* Li4CdP2 [Cc]: DFT-HSE06 theoretical direct band gap 1.78 eV